Computed values

Q: What does PET-OMat-S (machine-learned potential) give for CoAl5 (P-3m1, no. 164)?
A: The formation energy is -0.1 eV/atom.

In experiments on NiS (P63/mmc), the formation enthalpy is -92.8 kJ/mol (NiAs type, 298 K).
Q: What does MS2 give for alpha-NiS (P63/mmc, no. 194)?
A: The formation energy is -0.5 eV/atom.

Task: estimate the DFT-r2SCAN result for Al2C (I41/amd, no. 141).
Answer: formation energy 0.1 eV/atom

Task: estimate the PET-MAD-S 1.6 (machine-learned potential) result for BaZrF6 (Fm-3m, no. 225).
Answer: formation energy -4.1 eV/atom

Task: estimate the DFT-HSE06 result for Ac4N2O3 (C2/m, no. 12).
Answer: formation energy -2.3 eV/atom

Task: estimate the DFT-r2SCAN result for DyHg2 (P6/mmm).
Answer: formation energy -0.5 eV/atom

Task: estimate the DFT-r2SCAN result for Ba2Ag2Bi2SeS5 (Pm).
Answer: formation energy -1.1 eV/atom

Q: What does DFT-PBEsol give for Na2AgCuTe2 (P-6m2)?
A: The formation energy is -0.4 eV/atom.